Calculated properties

Crystal & Space group & Case & Functional & Remark & Mean density of states in a window of roughly ±0.4 eV centred on E_F [states/eV per atom] \\
\hline
Zn5Ba6O15 & No. 155 & - & TASK & doubtful: a missing or small moment may come from starting with too little spin, or none & 1.054 \\
LaNiBi & P63/mmc & Cd substituting for Bi, 1 in 12 & HSE & - & 0.344 \\